First-principles data

Co4ZnGa11 (P2/m) was studied in Boltzmann equation in the hybrid HSE06 (remark: without scattering by electrons; metallic, and in good metals electrons carry most of the heat; the lattice part leaves out scattering by electrons, so may be too high), where its ratio of κ_L along the most conductive direction to that along the least conductive at 300 K (Boltzmann transport, HSE06) equals 1.39, its HSE06 lattice thermal conductivity along the least conductive direction at 300 K equals 2.27 W/m-K and its average κ_L at 300 K (HSE06, BTE) equals 2.82 W/m-K.